Calculated properties

Ba3Al4O9 (P-1) was studied in DFT-r2SCAN, where its volume equals 16 Å³/atom.
Zn3HgSe2Te2 (P3m1, #156) (+3% [11-20] uniaxial strain) was studied in SevenNet-0+D3(BJ) (machine-learned potential) (remark: without LO-TO splitting), where its highest zone-center phonon equals 204 cm-1.
Within r2SCAN+rVV10, I41/amd Sn(100) on P-62m Pd2Ge(10-10), fit 3 is found to have a work of separation of 1.99 J/m², a shortest distance across of 2.66 Å and a contact potential of -0.658 eV.
Cs2GeCl5Br (I4mm) was studied in r2SCAN+SOC (remark: doubtful: it includes the strain energy of another functional's geometry), where its formation energy equals -1.6 eV/atom.